formula, symmetry, theory, remark, result
Ga3In2P2Sb3, I-4m2, PBEsol, -, cell volume 544.1 Å³; number of atoms in the cell 20; volume per atom 27.20 Å³
Ge3SeS2, C2/m, r²SCAN+rVV10, -, cell volume (24 atoms) 533.3 Å³
HfTi5W2Zn4, I4/mmm, HSE06, -, cell volume 388.8 Å³; number of formula units Z 2; volume per atom 16.20 Å³
CaPbZr2O6, Amm2, MACE-MPA-0+D3(BJ) (machine-learned potential), -, cell volume (Z = 2) 284.3 Å³; volume per atom 14.21 Å³
BaYMn2O6, P4/mmm, PBEsol+U, -, cell volume (Z = 1) 111.9 Å³
LaAuSn, P-6m2, r2SCAN, -, cell volume (Z = 2) 158.3 Å³
BaIn4Bi2, C2/m, PET-OMAD-S (machine-learned potential), doubtful: it relaxed to a cell whose proportions differ from the given one's by over 8%, cell volume (14 atoms) 425.7 Å³
Zr2Pt2GeSi, R3m, SevenNet-0 (machine-learned potential), -, cell volume (hexagonal axes) 353.7 Å³; number of atoms in the cell 18
SnC3, P-4m2, PET-OMAD-S (machine-learned potential), -, cell volume 40.62 Å³; number of formula units Z 1; volume per atom 10.15 Å³
TaRuRhCo, Pmmm, SevenNet-0 (machine-learned potential), -, cell volume (Z = 1) 56.07 Å³; volume per atom 14.02 Å³
AgCu2AsS4, Fmm2, MACE-MPA-0 (machine-learned potential), -, cell volume 637.3 Å³; number of atoms in the cell 32; volume per atom 19.92 Å³
Hf3Al3N, Fd-3m, r2SCAN, -, cell volume 1781 Å³; number of formula units Z 16
Lu3O4Cl, Cmcm, PBE, -, cell volume 475.2 Å³; number of atoms in the cell 32
ordered In0.5Ga0.5Sb, P3m1, r²SCAN+D3(BJ), -, cell volume (4 atoms) 125.1 Å³
In5AlAs3Bi3, P3m1, r²SCAN+rVV10, -, cell volume 381.5 Å³; number of atoms in the cell 12; volume per atom 31.79 Å³
SrCu2Sn2, C2/m, r²SCAN+SOC, -, cell volume 223.4 Å³; number of atoms in the cell 10
RbCaSbBr6, P-31c, r2SCAN, -, cell volume (18 atoms) 708.3 Å³
GaAlSb2, R3m, SevenNet-0 (machine-learned potential), -, cell volume (hexagonal axes) 362.6 Å³; number of formula units Z 3; volume per atom 30.21 Å³
RbYO2, R-3m, WC, -, "cell volume (hexagonal axes, Z = 3) 201.4 Å³"
Heusler NbNi2Ga, Fm-3m, SevenNet-l3i5 (machine-learned potential), -, cell volume 215.5 Å³; number of atoms in the cell 16
ordered Zr0.5Ti0.5N, R-3m, PBE, -, "cell volume (hexagonal axes, 12 atoms) 130.6 Å³"
CaSc2I6, P-1, r²SCAN+rVV10, -, cell volume (Z = 2) 643.7 Å³; volume per atom 35.76 Å³
Y6In2O, Fm-3m, vdW-DF2, -, cell volume (Z = 4) 960.9 Å³
L21 ZnCo2Ge, -, PBEsol, -, cell volume 182.0 Å³; number of atoms in the cell 16; volume per atom 11.37 Å³
ZnLi3, I4/mmm, PBEsol, -, cell volume (8 atoms) 127.4 Å³
VNbO4, I-4m2, PBEsol, -, cell volume 143.5 Å³; number of atoms in the cell 12
FeCuSi, Cmcm, PBEsol, -, cell volume 133.4 Å³; number of atoms in the cell 12
Mg4Cu4As3P, I4mm, MACE-MPA-0 (machine-learned potential), -, cell volume (24 atoms) 392.4 Å³
Hf4C3N, Cmmm, PBEsol, -, cell volume (16 atoms) 192.6 Å³; volume per atom 12.04 Å³
In4Al3P5Bi2, R3m, GFN1-xTB (tight binding), doubtful: it relaxed to a cell whose proportions differ from the given one's by over 8%, "cell volume (hexagonal axes, 42 atoms) 899.2 Å³"
HgTaBr7, P1, r²SCAN+D4, -, cell volume 307.8 Å³; number of atoms in the cell 9
Zr5TaAu2, P-4m2, r2SCAN, -, cell volume (Z = 1) 161.9 Å³